## Rb3TlPu3Se8 (space group R-3m)
r2SCAN+rVV10 results
mean Bader charge (Rb): 0.80 e
mean Bader charge (Tl): 0.79 e
mean Bader charge (Pu): 1.80 e
mean Bader charge (Se): -1.08 e

## monoclinic Mn2AsPO7 (space group Cm, #8)
r2SCAN+U results
mean Bader charge (Mn): 1.61 e
mean Bader charge (As): 2.90 e
mean Bader charge (P): 3.88 e
mean Bader charge (O): -1.43 e

## tetragonal Ag5NaBr8 (space group I-4, #82)
r2SCAN+rVV10 results
mean Bader charge (Na): 0.87 e
mean Bader charge (Ag): 0.59 e
mean Bader charge (Br): -0.48 e

## monoclinic Ca6SiN2 (space group C2/m, #12)
r2SCAN+rVV10 results
mean Bader charge (Ca): 1.28 e
mean Bader charge (Si): -2.96 e
mean Bader charge (N): -2.17 e

## hexagonal Cd2Dy (space group P6/mmm, #191)
r²SCAN results
mean Bader charge (Dy): 1.41 e
mean Bader charge (Cd): -0.71 e

## rhombohedral In2ScY4 (space group R-3m, #166)
r²SCAN results
mean Bader charge (Y): 1.10 e
mean Bader charge (Sc): 0.92 e
mean Bader charge (In): -2.67 e

## CuMg6ZnO8 (space group P4/mmm)
r2SCAN+U results
mean Bader charge (Cu): 1.18 e
mean Bader charge (Mg): 1.75 e
mean Bader charge (Zn): 1.31 e
mean Bader charge (O): -1.62 e

## monoclinic LaBS3O12 (space group C2/c, #15)
r²SCAN results
mean Bader charge (La): 2.43 e
mean Bader charge (B): 2.46 e
mean Bader charge (S): 4.12 e
mean Bader charge (O): -1.44 e

## monoclinic PuTlRb2Cl6 (space group P2_1/c, #14)
r2SCAN+U results
mean Bader charge (Rb): 0.88 e
mean Bader charge (Tl): 0.76 e
mean Bader charge (Pu): 2.06 e
mean Bader charge (Cl): -0.76 e

## triclinic C13H10IN3O7 (space group P-1, #2)
r2SCAN+rVV10 results
mean Bader charge (C): 0.24 e
mean Bader charge (H): 0.29 e
mean Bader charge (O): -0.81 e
mean Bader charge (N): -0.16 e
mean Bader charge (I): 0.17 e

## tetragonal Zn4Mg8La (space group I4/mmm, #139)
r²SCAN results
mean Bader charge (La): 1.01 e
mean Bader charge (Zn): -2.41 e

## monoclinic FeLi4SbO6 (space group C2, #5)
r2SCAN+U results
mean Bader charge (Li): 0.90 e
mean Bader charge (Fe): 1.89 e
mean Bader charge (Sb): 3.01 e
mean Bader charge (O): -1.42 e

## monoclinic AgIrCa4 (space group C2/c, #15)
r²SCAN results
mean Bader charge (Ca): 1.18 e
mean Bader charge (Ir): -2.49 e
mean Bader charge (Ag): -2.25 e

## rhombohedral LiCsB2Cl8 (space group R-3, #148)
r2SCAN+rVV10 results
mean Bader charge (Cs): 0.88 e
mean Bader charge (Li): 0.92 e
mean Bader charge (B): 2.04 e
mean Bader charge (Cl): -0.74 e

## hexagonal ScPO4 (space group P6_422, #181)
r²SCAN results
mean Bader charge (Sc): 2.17 e
mean Bader charge (P): 3.92 e
mean Bader charge (O): -1.52 e

## orthorhombic Mo3V3Nb2 (space group Immm, #71)
r²SCAN results
mean Bader charge (Nb): 0.14 e
mean Bader charge (V): 0.58 e
mean Bader charge (Mo): -0.68 e

## trigonal Ag2RhMg6 (space group P-3m1, #164)
r²SCAN results
mean Bader charge (Mg): 1.35 e
mean Bader charge (Rh): -2.38 e
mean Bader charge (Ag): -2.87 e

## triclinic In5Ba5O12 (space group P-1, #2)
r²SCAN results
mean Bader charge (Ba): 1.54 e
mean Bader charge (In): 1.72 e
mean Bader charge (O): -1.36 e

## LiTlSn2Br6 (space group R3)
r2SCAN+rVV10 results
mean Bader charge (Li): 0.92 e
mean Bader charge (Tl): 0.69 e
mean Bader charge (Sn): 1.18 e
mean Bader charge (Br): -0.66 e

## trigonal GaPdLiF6 (space group P-31c, #163)
r²SCAN results
mean Bader charge (Li): 0.92 e
mean Bader charge (Pd): 1.39 e
mean Bader charge (Ga): 2.20 e
mean Bader charge (F): -0.75 e

## C12H11I2N2ORh (space group P-1)
r2SCAN+rVV10 results
mean Bader charge (N): -1.28 e
mean Bader charge (H): 0.08 e
mean Bader charge (Rh): 0.82 e
mean Bader charge (C): 0.24 e
mean Bader charge (O): -1.20 e
mean Bader charge (I): -0.44 e

## monoclinic Al3ZnRh (space group P2_1/c, #14)
r²SCAN results
mean Bader charge (Rh): -3.17 e
mean Bader charge (Zn): -0.78 e
mean Bader charge (Al): 1.32 e

## monoclinic Ga8Ag2Rh (space group C2/m, #12)
r²SCAN results
mean Bader charge (Rh): -0.98 e
mean Bader charge (Ag): -0.24 e
mean Bader charge (Ga): 0.18 e

## tetragonal In5RhMg (space group P4/mmm, #123)
r²SCAN results
mean Bader charge (Mg): 1.52 e
mean Bader charge (Rh): -0.95 e
mean Bader charge (In): -0.11 e

## orthorhombic IrAg3Cl8 (space group C222, #21)
r2SCAN+rVV10 results
mean Bader charge (Ag): 0.75 e
mean Bader charge (Ir): 1.16 e
mean Bader charge (Cl): -0.42 e

## Ga3Al5 (space group Fmmm)
r²SCAN results
mean Bader charge (Ga): -0.65 e
mean Bader charge (Al): 0.39 e

## tetragonal Ir4La2GeSb3 (space group P-4m2, #115)
r²SCAN results
mean Bader charge (La): 1.61 e
mean Bader charge (Ir): -1.12 e
mean Bader charge (Ge): 0.23 e
mean Bader charge (Sb): 0.34 e

## orthorhombic ZnCuSb2 (space group Amm2, #38)
r²SCAN results
mean Bader charge (Cu): -0.04 e
mean Bader charge (Zn): 0.22 e
mean Bader charge (Sb): -0.09 e

## NaPb2ScO6 (space group R3)
r²SCAN results
mean Bader charge (Na): 0.88 e
mean Bader charge (Pb): 2.11 e
mean Bader charge (Sc): 2.11 e
mean Bader charge (O): -1.20 e

## cubic MnSrRb2Br6 (space group Fm-3m, #225)
r2SCAN+U+rVV10 results
mean Bader charge (Rb): 0.89 e
mean Bader charge (Sr): 1.56 e
mean Bader charge (Mn): 1.38 e
mean Bader charge (Br): -0.79 e

## tetragonal NbScSi (space group I4/mmm, #139)
r²SCAN results
mean Bader charge (Sc): 1.50 e
mean Bader charge (Nb): 0.36 e
mean Bader charge (Si): -1.86 e

## monoclinic GaCuSrF6 (space group C2, #5)
r²SCAN results
mean Bader charge (Sr): 1.76 e
mean Bader charge (Cu): 0.82 e
mean Bader charge (Ga): 2.20 e
mean Bader charge (F): -0.80 e